Simulation summary

cadmium diarsenide (CdAs₂) [#98], (100) surface plane, terminated by half a layer of Cd, with As beneath, from the bulk band edges | r2SCAN+rVV10 | surface ionization energy 4.5 eV
BiBrCdS₂ [#12], Cd_Bi | r2SCAN with HSE06 band edges | unpaired electrons (charge +1) 0.00 | unpaired electrons (charge 0) 1 | unpaired electrons (charge -1) 0.00
AsAu₂Na₄Sb [#38] | DFT-r2SCAN | electron mass (along a) 0.087 m_e | electron mass (along b) 0.49 m_e | electron mass (along c) 0.76 m_e
calcium metaborate(I) | r2SCAN+U, scaled to measurement | energy of Mn²⁺'s emission from r2SCAN+U 2.32 eV
AuBe5-type HfNi₅ | r2SCAN with spin–orbit coupling | orbital moments (spins along a, Hf) -0.006 μB
Ba₂Cu₂S₅Zr [#12], n-type carriers | r2SCAN with spin–orbit coupling (remark: The undoped crystal's own electrons and holes change the coefficient by 10 μV/K or more up to 10¹⁹ per cm³ at 600 K and up to 10²⁰ at 900 K, and the second set's often at heavier doping and lower temperature too. Those values hang on the gap, and on giving electrons and holes the same relaxation time. r2SCAN usually makes a gap too narrow. HSE06 gives these bands a gap of 0.95 eV) | highest power factor over relaxation time (with a coefficient of at least 100 microvolt per K, 300 K) 5.9 ×10¹⁰ W/(m K² s)
MgLu2B6 [P6/mmm], P6/mmm order with 33% unlike pairs | MACE-MPA-0 (machine-learned potential) | formation energy -0.5 eV/atom
SnI2 [C2/m] | DFT (LDA) | lowest optical phonon at the zone centre (negative if imaginary) 23.93 cm⁻¹
Cu₂In₂Sr [#12] | DFT-r2SCAN | states at the Fermi level 0.54 per eV per atom
Cu3ZrO5 [P-1] | DFT-r2SCAN | density 6.14 g/cm³ | energy above competing phases 37 meV/atom | cohesive energy 5.23 eV/atom
AgSbV [#129] | DFT-r2SCAN (remark: metallic, and in good metals electrons carry most of the heat) | bulk over shear modulus 2.92 | longitudinal sound speed 3.76 km/s | transverse sound speed 1.82 km/s | mean sound speed 2.05 km/s | Debye temperature 223 K | minimum lattice thermal conductivity 0.55 W/(m K)
TaMn2Ni9 [P4/mmm] | DFT-r2SCAN | bulk modulus 202 GPa
Au5Ag [Cmmm], (010) surface, 12.4 Å film | DFT-r2SCAN (remark: doubtful) | work function 5.0 eV
InNbO4 [Pnc2] | DFT-r2SCAN | mean Bader charge (In) 2.04 e | mean Bader charge (Nb) 2.87 e | mean Bader charge (O) -1.23 e
CuNaS₃Zr [#63] | DFT-r2SCAN | field gradient Vzz (Na) 0.28 ×10²¹ V/m² | field gradient's asymmetry (Na) 0.12 | quadrupole coupling size (Na) 0.696 MHz | highest NQR line (Na) 0.349 MHz | field gradient Vzz (Cu) 0.60 ×10²¹ V/m² | field gradient's asymmetry (Cu) 0.67
Cd₂MgSe₄Zn [#82], (102) surface plane, MgCd₂ZnSe₃-terminated, with Se beneath, from the bulk band edges | r2SCAN+rVV10 | surface ionization energy 6.2 eV
Dy₂OS₂ [#62], S_O | DD-RSH-CAM (remark: 4f levels left out) | transition level above valence band (+2/0) 1.36 eV | transition level below conduction band (+2/0) 2.24 eV
Cs2ZnS2 [Ibam] | r2SCAN+rVV10 | field gradient Vzz (Cs) -5.49 ×10²¹ V/m² | field gradient's asymmetry (Cs) 0.41 | quadrupole coupling size (Cs) 0.456 MHz | highest NQR line (Cs) 0.096 MHz | field gradient Vzz (Zn) -1.86 ×10²¹ V/m² | field gradient's asymmetry (Zn) 0.35
beta-cesium lead bromide | r2SCAN+rVV10 | distance to the next valence band 1.08 eV
CuNi [#187] | DFT-r2SCAN | states at the Fermi level per eV per atom of its element (Ni 3d) 0.86 | states at the Fermi level per eV per atom of its element (Cu 3d) 0.11
Ag₃Al₂Ca [#191] | DFT-r2SCAN | nearest neighbours (Ag–Al) 2.68 Å | nearest neighbours (Ca–Al) 3.27 Å
Ca₃Nb₂O₈ [#166] | DFT-PBEsol | electron effective mass 0.46 m_e
LaZn(100) (Pm3̄m) deposited on AgYTe₂(001) (P4̄2₁m) | r2SCAN+rVV10 | shortest distance across 3.25 Å | interface dipole -0.81 eV
AgPd₃Zn₄ [#47] | DFT-r2SCAN | volume 14 Å³/atom
As₄HfNi₄Ti₂ [#6] | DFT-r2SCAN | elastic constant (C11) 222 GPa | elastic constant (C12) 103 GPa | elastic constant (C13) 97.4 GPa | elastic constant (C22) 236 GPa | elastic constant (C23) 113 GPa | elastic constant (C33) 281 GPa
Ag₂Ca₃Ga₇ [#166] | DFT-r2SCAN | reflectance (450 nm) 60 % | reflectance (550 nm) 63 % | reflectance (633 nm) 65 % | reflectance (650 nm) 66 %
S₂Se₂SnV [#164], Al_Sn, 1 in 4 | r2SCAN+D3(BJ) | substitution energy -1.2 eV
Au₄Cu₅Ni [#123] | DFT-r2SCAN | interband ε2 (0.5 eV) 93 | interband ε2 (0.75 eV) 47 | interband ε2 (1 eV) 23 | interband ε2 (1.25 eV) 18 | interband ε2 (1.5 eV) 13 | interband ε2 (2 eV) 11
Ag₂Au₄Pd₃ [#12] | DFT-r2SCAN | plasma frequency 5.70 eV | rms Fermi velocity 8.44 ×10⁵ m/s | resistivity times mean free path 13.5 ×10⁻¹⁶ Ω m² | lowest plasma frequency 5.23 eV | highest plasma frequency 6.15 eV | resistivity times mean free path along best axis 12.5 ×10⁻¹⁶ Ω m²
Ac₂NaSe₆U [#146] | r2SCAN+rVV10 | formation energy -1.8 eV/atom
BaGeP [#11] | r2SCAN+rVV10 | reflectance (450 nm) 24 % | reflectance (550 nm) 31 % | reflectance (633 nm) 29 % | reflectance (650 nm) 29 %
Br₆In₂RbY [#146] | DFT-PBEsol | bulk modulus 13 GPa